Computed values

Ba₂Sr₂CaTi₅O₁₅ (space group Pm, #6) by r²SCAN (remark: without LO-TO splitting) -> highest zone-center phonon 813 cm⁻¹
tetragonal Pb₂ZrTiO₆ (110) [perovskite (100)] on cubic CdS (100) by r2SCAN+rVV10 -> work of separation 1.05 J/m², shortest distance across 2.18 Å, interface dipole -0.279 eV
Ba₂MgH₆ (space group P-3m1, #164) by r²SCAN -> mean on site force constant (Ba) 82 N/m, mean on site force constant (Mg) 121 N/m, mean on site force constant (H) 43 N/m
ordered YAs₀.₅P₀.₅ (space group P4/mmm, #123) by RPA@r2SCAN -> formation energy -1.78 eV per atom
ThOSe (space group P4/nmm, #129), point defect Thᵢ by r2SCAN with HSE06 band edges (remark: further charges may be stable) -> zero phonon line (hole capture at charge +3) 1.18 eV, relaxation energy (hole capture at charge +3) 0.68 eV, mean phonon energy (hole capture at charge +3) 17 meV, lower bound on the Huang Rhys factor (hole capture at charge +3) 40.0, classical barrier to nonradiative capture (hole capture at charge +3) 0.09 eV, emission peak if radiative (hole capture at charge +3) 0.49 eV
Mg₂PbGeN₄ (space group Pmn2₁, #31) by GGA-PBEsol -> theoretical smallest direct gap 0.698 eV
K₂ZnTe₂ (space group Ibam, #72) by r²SCAN -> electronic permittivity by r2SCAN 4.54
Zn₂SiS₄ (space group I-42m, #121), negative charge carriers (e⁻) by r2SCAN + SOC -> highest power factor over relaxation time (300 K) 12 ×10¹⁰ W/(m K² s), highest power factor over relaxation time (600 K) 36 ×10¹⁰ W/(m K² s), highest power factor over relaxation time (900 K) 63 ×10¹⁰ W/(m K² s)
InSiS₃ (space group P-31m, #162) by r²SCAN -> formation energy -0.72 eV per atom
Mg₂HfSnO₆ (space group R3, #146) by r²SCAN -> electron Frohlich coupling 1.68, electron polaron binding 134 meV, electron polaron mass 0.59 m_e, mean longitudinal polar phonon 78 meV
anatase TiO₂ (space group I4₁/amd, #141), point defect Clᵢ by r2SCAN with HSE06 band edges (remark: further charges may be stable) -> emission width at 300 K (hole capture at charge -1) 0.64 eV
Ag₂Au₉Ge (space group P4/mmm, #123) by r²SCAN -> theoretical band gap 0.00 eV
Ba₂HfZrS₆ (space group Fm-3m, #225) by r2SCAN+rVV10 (remark: has imaginary modes) -> most imaginary phonon frequency -97 cm-1, highest phonon frequency 471 cm-1
Sr2Cu2ZrS5 (space group C2/m), holes by r2SCAN + SOC (remark: The undoped crystal's own electrons and holes change the coefficient by 10 μV/K or more up to 10¹⁸ per cm³ at 300 K, up to 10¹⁹ at 600 K and up to 10²⁰ at 900 K, and the second set's often at heavier doping and lower temperature too. Those values, of which some even have their sign reversed, hang on the gap, and on giving electrons and holes the same relaxation time. r2SCAN usually makes a gap too narrow. HSE06 gives these bands a gap of 0.91 eV) -> Seebeck coefficient at 900 K (doping 1e+18 per cm³) -55 μV/K, Seebeck coefficient at 900 K (doping 1e+19 per cm³) -5 μV/K, Seebeck coefficient at 900 K (doping 1e+20 per cm³) 240 μV/K, Seebeck coefficient at 900 K (doping 1e+21 per cm³) 150 μV/K
In₃BAl₂Sb₆ (space group Pmm2, #25) by SevenNet-0 (machine-learned potential) -> lowest optical phonon at the zone centre (negative if imaginary) 28.17 cm⁻¹
B₄CO₄, (110) surface slab, about 12 Å thick, orientation given in the ordered crystal's axes, with selenium in place of the outermost oxygen by HSE -> ionization energy 5.95 eV
SrLaAgSeS₂ (space group Cmcm, #63) by r2SCAN+rVV10 and r2SCAN -> electron Frohlich coupling 2.66, electron polaron binding 75 meV, electron polaron mass 2.1 m_e, hole Frohlich coupling 2.52, hole polaron binding 71 meV, hole polaron mass 2.1 m_e
In₂GeS₄ (space group C2/m, #12) by r2SCANh -> formation energy -0.56 eV per atom
Sc₄P₃Se (space group Cmmm, #65) by r2SCAN+rVV10 -> volume 19.0 Å³ per atom
Y₆Ru₂Bi (space group Immm, #71) by r²SCAN -> states at the Fermi level 0.68 per eV per atom
Mg₅Sn₂ (space group Ibam, #72) by r²SCAN -> shear modulus 14.0 GPa, Young's modulus 38.3 GPa, Poisson ratio 0.36, density 3.69 g/cm³, hydrostatic bulk modulus 46.4 GPa, universal anisotropy index 0.52
KPbB₅O₉ (space group P2₁/c, #14) by r²SCAN -> field gradient Vzz (K) 2.39 ×10²¹ V/m², field gradient's asymmetry (K) 0.80, quadrupole coupling size (K) 3.49 MHz, highest NQR line (K) 1.92 MHz, field gradient Vzz (Pb) -30.8 ×10²¹ V/m², field gradient's asymmetry (Pb) 0.76
Mn2Si (space group Immm) by r²SCAN -> elastic constant (C11) 182 GPa, elastic constant (C12) 44.7 GPa, elastic constant (C13) 35.2 GPa, elastic constant (C22) 148 GPa, elastic constant (C23) 40.4 GPa, elastic constant (C33) 247 GPa
SrMgNi2Si2 (space group P-3m1) by r²SCAN -> theoretical band gap 0.00 eV